Computed values

Within r2SCAN+rVV10, the (321) surface plane of tetragonal In4Se in I4/m is found to have a surface energy σ of 0.44 J m-2.

triclinic V2OF5 in P1 was studied in r2SCAN+U and HSE06 (remark: signs depend on the cell's orientation), where its piezoelectric strain coefficient d21 equals -3.5 pC/N, its piezoelectric strain coefficient d22 equals -1.9 pC/N, its piezoelectric strain coefficient d23 equals 0.4 pC/N, its piezoelectric strain coefficient d24 equals -0.6 pC/N, its piezoelectric strain coefficient d25 equals 3.5 pC/N and its piezoelectric strain coefficient d26 equals -0.2 pC/N.

Within DFT-r2SCAN, Nb3Se4 in P63/m (at 600 K) (remark: metallic, and in good metals electrons carry most of the heat; by r2SCAN, their part is 1.9 W/(m K) at 300 K; the lattice part leaves out scattering by electrons, so may be too high) is found to have a κ_L of 2.4 W/(m K), an isotope-pure lattice thermal conductivity (LTC) of 2.4 W/(m K), a lattice thermal conductivity of a polycrystal with 100 nm grains of 1.9 W/(m K), a lattice contribution to the thermal diffusivity of 1.3 mm²/s, a volumetric heat capacity at constant volume of 1.85 MJ/(m³ K) and an anharmonic phonon linewidth as a percentage of phonon frequency (weighted by heat capacity) of 2.0.

orthorhombic PtLuGe in Pnma was studied in DFT-r2SCAN, where its Fermi-level density of states equals 0.34 per eV per atom.

Within r2SCAN+rVV10, the P-6m2 TaN(10-10)/Ia-3 In2O3(110) interface is found to have a shortest interatomic distance across the interface of 1.85 angstrom and an interface dipole potential of 1.47 eV.

AgBi3Ta12O36 in P1 was studied in DFT-r2SCAN, where its average volume per atom equals 12.9 Å³/atom.

Within r2SCAN and r2SCAN+rVV10, rhombohedral NbCu3Te3Se in R3m is found to have an ε_s of 9.2.

orthorhombic CaNa2SiS4 in P21212 was studied in DFT-HSE06, where its calculated E_g^dir equals 4.02 eV, its theoretical density equals 2.30 g/cc and its E_compound − E_competing phases equals 32 meV/atom.

Within r2SCAN+SOC, Sc6Ru3Pd2 in Immm is found to have an average volume per atom of 18.0 Å³/atom.

Within DFT-HSE06, the (001) surface of Sr2Al6O11 in Pnnm (ending in AlO2 (out of AlO4) over Sr4Al2O6, from the bulk band edges) is found to have a surface ionization potential (IP) of 6.68 eV.

Within DFT-r2SCAN, monoclinic InAl3S6 in Cm ((001) biaxial strain, ε = +1%) is found to have an average volume per atom of 26.0 Å³/atom.

hexagonal AlMgLa in P-62m was studied in DFT-r2SCAN, where its elastic tensor component C11 equals 82.2 GPa, its elastic tensor component C12 equals 25.5 GPa, its elastic tensor component C13 equals 34.3 GPa, its elastic tensor component C33 equals 89.8 GPa and its elastic tensor component C44 equals 49.9 GPa.

Within r2SCAN with HSE06 band edges, the point defect Pb(Bi) in triclinic AgBi3O10P2 in P1 (1a position, fractional coordinates 0.18, 0.59, 0.07, equilibrated with the crystal's decomposition phases) (remark: further charges may be stable) is found to have an energy of defect formation with the Fermi level at the gap centre of 0.41 eV.

trigonal Al2Co2Si in P-3m1 (uniaxial strain ε = -2% along [0001]) was studied in MACE-MPA-0 (machine-learned potential) (remark: without LO-TO splitting), where its ω_max(Γ) equals 374 cm^-1.

Within DFT-HSE06, the point defect Mg(Na) in orthorhombic NaKS in Pnma is found to have a (+/0) thermodynamic transition level above the valence band edge of 3.54 eV and a (+/0) thermodynamic transition level below the conduction band edge of 0.07 eV.

tetragonal Sn3Ir4MgCa2 in P-4m2 was studied in DFT-r2SCAN (remark: metallic, and in good metals electrons carry most of the heat), where its B/G ratio equals 3.98, its speed of longitudinal sound waves equals 3.96 km s⁻¹, its transverse sound velocity equals 1.72 km s⁻¹, its mean acoustic wave velocity equals 1.94 km s⁻¹, its Debye characteristic temperature equals 210 K and its glass limit of κ_lat equals 0.54 W/(m K).

Within DFT-r2SCAN, tetragonal AuNb4Ta4 in I4/mmm is found to have a small-sphere absorption in water over the 400–700 nm range of 13 μm²/μm³ and a small-sphere absorption in water over the 700–1350 nm range of 3.7 μm²/μm³.

Within DFT-r2SCAN, tetragonal PdFe2Hf3 in P4/mmm is found to have a reflectance (λ = 450 nm) of 48 %, a reflectance (λ = 550 nm) of 48 %, a reflectance (λ = 633 nm) of 47 % and a reflectance (λ = 650 nm) of 47 %.

Zr2FeIr2CoGa2 in P-4m2 was studied in DFT-r2SCAN (remark: doubtful), where its net magnetic moment μ equals 0.09 μ_B/atom.

tetragonal Bi2ZnPt7P2 in I4/mmm was studied in DFT-r2SCAN, where its total DOS at the Fermi energy calculated with SOC equals 0.53 per eV per atom.

Within r2SCAN+rVV10, monoclinic AuGeTe3 in C2/m is found to have a ⟨q_Bader⟩(Au) of -0.22 e, a ⟨q_Bader⟩(Ge) of 0.37 e and a ⟨q_Bader⟩(Te) of -0.05 e.

Within MS2, TiZn3 in P63/mmc is found to have an electronic DOS in a window of about ±0.2 eV centered on the Fermi energy of 0.478 states/eV per atom.

tetragonal FeMn2 in I4/mmm was studied in DFT-r2SCAN, where its small-sphere absorption in water over the 400–700 nm range equals 13 μm²/μm³ and its small-sphere absorption in water over the 700–1350 nm range equals 4.3 μm²/μm³.

Within DFT-r2SCAN, Be3Zn3TeSe5 in Cm is found to have an average ε_∞ of 6.238 and a zero-frequency electronic refractive index (directional average) of 2.498.

monoclinic CCl3F3Ge in C2/m was studied in HSE06+BSE, where its ground-state direct-exciton binding energy equals 2.660 eV, its lowest bright exciton energy equals 4.064 eV and its refractive index n at 589 nm with electron-hole interaction equals 1.679.

Within PET-OMat-S (machine-learned potential), cubic FeV3 in Pm-3n is found to have a min. optical phonon freq. at Γ (imag. as negative) of 179.9 cm^-1.

When InPdU (P-62m) is measured, the saturation moment per atom is 0.1 μB (ZrNiAl type, single crystal, square-up +-++- structure below 8.5 K, neutron diffraction). Within DFT-r2SCAN, hexagonal InPdU in P-62m is found to have a net magnetic moment μ of 0.00 μ_B/atom.

orthorhombic Co3Mn2Ta in Cmmm was studied in DFT-r2SCAN, where its μ_0M_s equals 1.53 T and its Fermi-level spin polarization equals 77 %.

Pt5SiAs in P4/mmm was studied in DFT-r2SCAN, where its average volume of platinum atoms by Bader partitioning equals 17.7 Å³, its average volume of silicon atoms by Bader partitioning equals 6.8 Å³ and its average volume of arsenic atoms by Bader partitioning equals 14.2 Å³.

orthorhombic WScB2 in Amm2 was studied in SevenNet-l3i5 (machine-learned potential), where its E_form equals -0.59 eV atom⁻¹.

The (001) surface plane of monoclinic MnVYLuC3 in Cm was studied in DFT-r2SCAN, where its surface energy σ equals 1.68 J m-2.

Within DFT-r2SCAN, tetragonal Pt5CoSb in P4/mmm is found to have a net magnetic moment μ of 0.00 μ_B/atom.